DFT results

Q: What does r²SCAN give for Y3Ga4IrO12 [Ia-3]?
A: The E_form is -2.61 eV atom⁻¹.

Task: estimate the optB88-vdW result for Au2GeSb [R-3m] (remark: doubtful: it includes the strain energy of another functional's geometry).
Answer: E_form 0.01 eV atom⁻¹

Q: What does r2SCAN+rVV10 give for intermetallic W2MoPt [Pmmm]?
A: The E_form is 0.12 eV atom⁻¹.

Q: What does PBEsol give for intermetallic MnCuAl [P4/nmm]?
A: The E_form is -0.23 eV atom⁻¹.

Task: estimate the r²SCAN result for intermetallic La2AgSn2 [P4/mbm].
Answer: E_form -0.68 eV atom⁻¹

Q: What does r²SCAN give for BaSr3Al2Ir2SbAsO6 [P4mm]?
A: The E_form is -2.35 eV atom⁻¹.

Q: What does r²SCAN give for Ta14TlGa3SnC10 [P3m1]?
A: The E_form is -0.58 eV atom⁻¹.

Q: What does PBEsol give for Ga4AlN3As2 [Cm]?
A: The E_form is -0.38 eV atom⁻¹.